With DFT (PBEsol), we obtain for Ba4Nb2O9 (space group P-62m) an E_form of -2.94 eV atom⁻¹.

With DFT (r2SCAN), we obtain for a random mixed crystal of ZnGeₓSi₁₋ₓAs₂ (x = 0.357) (space group I-42d) an average volume per atom of 21.8 Å3/atom.

With r2SCAN+rVV10 with HSE06 band edges, we obtain for the MoS₂(0001) [P6₃/mmc]/PbTi₃O₇(001) [P2₁/m] heterojunction a ΔEv (film relative to the substrate) of 1.13 eV and a ΔEc (film relative to the substrate) of -0.71 eV.

With TPSS, we obtain for PdBaP (space group P6₃/mmc) (remark: doubtful) a DOS within ~0.2 eV of EF of 0.628 states/eV per atom.

With DFT (r2SCAN), we obtain for the (312) surface of Nb6IrAl (space group Pm-3) a surface energy σ of 2.62 J/m2.

Calculations on NiPt3Cu4 (space group Immm) with DFT (r2SCAN) yield a d ln M/d ln V of 1.93 and a bulk modulus of 199 GPa.

Calculations on Zn on Ag's site in Ag2ZnSiS4 (space group Pmn21) with hybrid DFT (HSE06) yield a (+/0) donor level above the valence band of 2.50 eV, a (+/0) donor level below the conduction band of 0.04 eV, a (0/−) acceptor level above the valence band of 2.52 eV and a (0/−) acceptor level below the conduction band of 0.02 eV.

With r2SCAN+rVV10 with HSE06 band edges, we obtain for the SiC(110) [F-43m]/SiO₂(10-10) [P3₂21] heterojunction a ΔEv (film relative to the substrate) of 2.47 eV and a ΔEc (film relative to the substrate) of -3.17 eV. In the lab, the interface of SiO2 with SiC shows a valence band offset of 2.9 eV (in size). In the lab, the interface of SiO2 with SiC (3C) shows a conduction band offset of 3.6 eV (SiO2's edge is the higher).

Calculations on CoZnO₂ (space group P3m1) with r2SCAN+U yield a spin-spiral energy gain over the lowest collinear state of 3.3 meV per magnetic atom, a magnitude of the spin-spiral wave vector q of 816 ° per nm, a spin-spiral period of 4 Å and an angle away from parallel or antiparallel alignment for the spiral's nearest rotating spins of 60 degrees.

With DFT (r2SCAN), we obtain for Cu₄PdAg₃Hf₄ (space group Fmm2) a DOS within ~0.4 eV of EF of 0.430 states/eV per atom.

With hybrid DFT (HSE06), we obtain for Rb2Zn3O4 (space group C2/c) a calculated band-gap energy of 3.14 eV.

With r2SCAN+rVV10, we obtain for K₃Br₂Cl (space group P-3m1) a mean Bader atomic volume of potassium of 21.7 Å^3, a mean Bader atomic volume of bromine of 47.2 Å^3 and a mean Bader atomic volume of chlorine of 40.4 Å^3.